Compound; Symmetry; Case; Functional; Mean isomer shift against CaSnO3 or SnO2 [mm/s]
tetragonal EuPd2Sn2; P4/nmm; Mössbauer signal from 119Sn nuclei; r2SCAN meta-GGA; 1.79